{"formula": "filled Re3B-type V3PN", "xc": "PBEsol+DMFT", "electronic specific heat coefficient [mJ/(mol K²)]": 11.620}
{"formula": "Cr3IrN", "sg": "Pm-3m", "xc": "PBEsol+DMFT", "electronic specific heat coefficient [mJ/(mol K²)]": 26.450}
{"formula": "NiAlAsSe", "sg": "R3m, No. 160", "case": "in the ZnAlAsSe lattice", "xc": "PBEsol+DMFT", "electronic specific heat coefficient [mJ/(mol K²)]": 16.392}
{"formula": "BaTiBi3", "sg": "P6_3/mmc, No. 194", "xc": "PBEsol+DMFT", "electronic specific heat coefficient [mJ/(mol K²)]": 8.545}
{"formula": "TiCu2Al4", "sg": "R-3m, No. 166", "xc": "PBEsol+DMFT", "electronic specific heat coefficient [mJ/(mol K²)]": 5.922}
{"formula": "LaFe2AsN", "sg": "Cmcm", "xc": "PBEsol+DMFT", "electronic specific heat coefficient [mJ/(mol K²)]": 12.690}
{"formula": "Ni5SiSeS", "sg": "Cmcm, No. 63", "xc": "PBEsol+DMFT", "electronic specific heat coefficient [mJ/(mol K²)]": 12.256}
{"formula": "Nb2Fe", "sg": "I4/mmm, No. 139", "xc": "PBEsol+DMFT", "electronic specific heat coefficient [mJ/(mol K²)]": 13.116}
{"formula": "PtNiGa", "sg": "P63/mmc", "xc": "PBEsol+DMFT", "electronic specific heat coefficient [mJ/(mol K²)]": 2.829}
{"formula": "PdPtBr6", "sg": "R-3, No. 148", "xc": "PBEsol+DMFT", "electronic specific heat coefficient [mJ/(mol K²)]": 24.904}
{"formula": "Ni2Ag2In5Bi", "sg": "P3m1, No. 156", "case": "(0001) plane strained biaxially by +1.5%", "xc": "PBEsol+DMFT", "electronic specific heat coefficient [mJ/(mol K²)]": 12.10}
{"formula": "Fe6BSi2", "sg": "P-62m", "case": "-1.5% biaxial strain in the (0001) plane", "xc": "PBEsol+DMFT", "electronic specific heat coefficient [mJ/(mol K²)]": 205.11}
{"formula": "ZrTiPd", "sg": "P4/nmm, No. 129", "case": "(001) plane strained biaxially by -0.8%", "xc": "PBEsol+DMFT", "electronic specific heat coefficient [mJ/(mol K²)]": 8.871}
{"formula": "Fe2Ru9Zn", "sg": "P4/mmm", "xc": "PBEsol+DMFT", "electronic specific heat coefficient [mJ/(mol K²)]": 51.22}
{"formula": "corundum-type V2O3", "sg": "R-3c, No. 167", "xc": "PBEsol+DMFT", "electronic specific heat coefficient [mJ/(mol K²)]": 78.50}
{"formula": "CoBiS", "sg": "Pmn21", "case": "+2.25% biaxial strain in the (010) plane", "xc": "PBEsol+DMFT", "electronic specific heat coefficient [mJ/(mol K²)]": 2.706}
{"formula": "PdAu", "sg": "Pmma", "case": "(100) surface, 4.7 Å film", "xc": "PBEsol+DMFT", "electronic specific heat coefficient [mJ/(mol K²)]": 2.928}
{"formula": "RhSn2", "sg": "Cmce, No. 64", "case": "uniaxial strain ∥ [100]: +2%, transverse dimensions constant", "xc": "PBEsol+DMFT", "electronic specific heat coefficient [mJ/(mol K²)]": 2.448}
{"formula": "Ta3WCo2", "sg": "Fmm2, No. 42", "case": "(001) plane strained biaxially by -1.5%", "xc": "PBEsol+DMFT", "electronic specific heat coefficient [mJ/(mol K²)]": 13.398}
{"formula": "CuCoSnTe4", "sg": "Imma", "xc": "PBEsol+DMFT", "electronic specific heat coefficient [mJ/(mol K²)]": 8.680}
{"formula": "LiIr2CuO6", "sg": "R3", "xc": "PBEsol+DMFT", "electronic specific heat coefficient [mJ/(mol K²)]": 19.99}
{"formula": "Zr2PdAg3In2", "sg": "P-4m2, No. 115", "xc": "PBEsol+DMFT", "electronic specific heat coefficient [mJ/(mol K²)]": 5.096}
{"formula": "VMn2Ga", "sg": "I4/mmm, No. 139", "xc": "PBEsol+DMFT", "electronic specific heat coefficient [mJ/(mol K²)]": 46.04}
{"formula": "PbNbO3", "sg": "Pm-3m, No. 221", "xc": "PBEsol+DMFT", "electronic specific heat coefficient [mJ/(mol K²)]": 5.865}
{"formula": "V2MoS4Se2", "sg": "P3m1, No. 156", "xc": "PBEsol+DMFT", "electronic specific heat coefficient [mJ/(mol K²)]": 27.054}
{"formula": "Ti6MoCo5", "sg": "Immm", "xc": "PBEsol+DMFT", "electronic specific heat coefficient [mJ/(mol K²)]": 47.29}
{"formula": "cubic perovskite BaNbO3", "case": "(111) plane strained biaxially by +0.5%", "xc": "PBEsol+DMFT", "electronic specific heat coefficient [mJ/(mol K²)]": 4.545}
{"formula": "HfV3Pb2C2", "sg": "P3m1", "xc": "PBEsol+DMFT", "electronic specific heat coefficient [mJ/(mol K²)]": 14.344}
{"formula": "TiCl2I", "sg": "Cmcm, No. 63", "xc": "PBEsol+DMFT", "electronic specific heat coefficient [mJ/(mol K²)]": 16.096}
{"formula": "MnFe3Al2", "sg": "Cmmm, No. 65", "case": "at a pressure of 8 GPa", "xc": "PBEsol+DMFT", "electronic specific heat coefficient [mJ/(mol K²)]": 59.220}
{"formula": "Sr2Ti2As2OF2", "sg": "I4/mmm, No. 139", "case": "(100) facet, d_slab = 6.0 Å", "xc": "PBEsol+DMFT", "electronic specific heat coefficient [mJ/(mol K²)]": 20.799}
{"formula": "La2Co2NiPt", "sg": "Pmma, No. 51", "case": "1/1 superlattice", "xc": "PBEsol+DMFT", "electronic specific heat coefficient [mJ/(mol K²)]": 28.170}